Computed values

Crystal, Symmetry, Case, Theory, Result
BaAgTeF, "P4/nmm, No. 129", Ba 3d5/2 core level, HSE06 hybrid DFT, core-electron binding energy (CEBE) measured from the VB top 775.85 eV
ZrSe3, "Cmcm, No. 63", "Se 3d core level, reference: 2H-NbSe2, in space group 194", r2SCAN meta-GGA, core-electron binding energy (CEBE) measured from the VB top 53.67 eV; XPS binding energy shift 0.57 eV; core-level shift excluding final-state screening 0.13 eV; final-state contribution to the CLS 0.44 eV
BaCu3O4, Cmmm, Cu 2p3/2 core level, HSE06 hybrid DFT, core-electron binding energy (CEBE) measured from the VB top 929.83 eV
lithium niobite (LiNbO2), -, O 1s core level, HSE06 hybrid DFT, core-electron binding energy (CEBE) measured from the VB top 530.07 eV
monoclinic Ga2S3, -, "S 2p core level, reference: 2H-TaS2, in space group 194", r2SCAN meta-GGA, core-electron binding energy (CEBE) measured from the VB top 161.34 eV; XPS binding energy shift 0.53 eV; core-level shift excluding final-state screening -0.21 eV; final-state contribution to the CLS 0.75 eV
C2H3O7PU, "P21/c, No. 14", O 1s core level, HSE06 hybrid DFT, core-electron binding energy (CEBE) measured from the VB top 528.01 eV
Y2MoO6, C2/c, O 1s core level, HSE06 hybrid DFT, core-electron binding energy (CEBE) measured from the VB top 527.12 eV
brannerite-type CuV2O6, C2/m, "O 1s core level, reference: IrO2, in space group 136", r2SCAN meta-GGA, core-electron binding energy (CEBE) measured from the VB top 528.38 eV; XPS binding energy shift -1.62 eV; core-level shift excluding final-state screening -2.42 eV; final-state contribution to the CLS 0.80 eV
Sn3O4, "P21/c, No. 14", "Sn 3d core level, reference: white tin, in space group 141", r2SCAN meta-GGA, core-electron binding energy (CEBE) measured from the VB top 485.23 eV; XPS binding energy shift 0.33 eV; core-level shift excluding final-state screening -1.19 eV; final-state contribution to the CLS 1.52 eV